Simulation summary

Crystal; Space group; Functional; Result
monoclinic Nb₂W₉; C2/m, no. 12; PET-OMAD-S (machine-learned potential); "unit cell volume (22 atoms) 351.9 Å³; volume per atom 16.00 Å³"
HgAs2O6; P-31m; DFT-PBE; unit cell volume (9 atoms) 108.8 Å³
CoIr2Cu3Al3; Fmm2; DFT-PBEsol; unit cell volume (36 atoms) 451.5 Å³
Hf6RhSb2; P-62m; DFT (r2SCAN); "unit cell volume 188.7 Å³; number of atoms in the cell 9"
LaC8; P6/mmm; DFT (r2SCAN); "unit cell volume 101.8 Å³; number of formula units Z 1; volume per atom 11.31 Å³"
hexagonal titanium(II) selenide (TiSe); P6₃/mmc, no. 194; DFT-PBEsol; unit cell volume (4 atoms) 65.93 Å³
Zr8CuNiGa2; P422; DFT (r2SCAN); "unit cell volume 235.0 Å³; number of formula units Z 1"
AgCuCdSnSe4; I-4; PET-OMat-S (machine-learned potential); unit cell volume (Z = 2) 433.0 Å³
Hf2NbIn; P4/mmm; DFT (r2SCAN); unit cell volume (Z = 1) 83.52 Å³
orthorhombic Ni₆Pt₅PdRu₂Mn₂; Fmm2, no. 42; DFT-PBEsol; "unit cell volume 823.3 Å³; number of formula units Z 4"
tetragonal W₄Ti; I4/m, no. 87; MACE-MPA-0 (machine-learned potential); "unit cell volume 160.8 Å³; number of formula units Z 2"
tetragonal Zn₉AgRh₂; P4/mmm, no. 123; DFT (r2SCAN); unit cell volume (12 atoms) 166.6 Å³
Ba4ScIr3O12; R-3m; DFT (r2SCAN); "unit cell volume (hexagonal axes) 839.4 Å³; number of atoms in the cell 60"
orthorhombic tungstia (WO₃); Pbcm, no. 57; DFT-PBE; unit cell volume (Z = 4) 229.6 Å³
orthorhombic Li₄TeSeO₈; Amm2, no. 38; DFT (r2SCAN); unit cell volume (Z = 2) 319.2 Å³
Al2BAs3; Imm2; DFT-PBEsol; "unit cell volume (Z = 2) 234.6 Å³; volume per atom 19.55 Å³"
hexagonal ZnZr₄GeC₂; P6̄m2, no. 187; SevenNet-0 (machine-learned potential); "unit cell volume (Z = 1) 136.8 Å³; volume per atom 17.10 Å³"
orthorhombic Zn₂CdSTe₂; C222, no. 21; DFT-PBEsol; "unit cell volume 287.4 Å³; number of formula units Z 2"
rhombohedral Hg₂Pb₃S₄Te; R3m, no. 160; PET-MAD-S 1.6 (machine-learned potential); unit cell volume (hexagonal axes, 30 atoms) 778.6 Å³
monoclinic In₂Cu₃ScO₆; C2/m, no. 12; SevenNet-0 (machine-learned potential); "unit cell volume (Z = 2) 333.1 Å³; volume per atom 13.88 Å³"
Pb3Mg2S5; C2/m; DFT-PBEsol; unit cell volume (Z = 2) 452.6 Å³
Cu2ZnGeTe3S; Cm; DFT (r2SCAN); "unit cell volume 396.8 Å³; number of atoms in the cell 16; volume per atom 24.80 Å³"
monoclinic AlMgCaLiS₄; Pc, no. 7; DFT-PBEsol; "unit cell volume 305.3 Å³; number of formula units Z 2; volume per atom 19.08 Å³"
Sr5Sc2Nb3Te5; I4/mmm; DFT-PBEsol; unit cell volume (60 atoms) 1813 Å³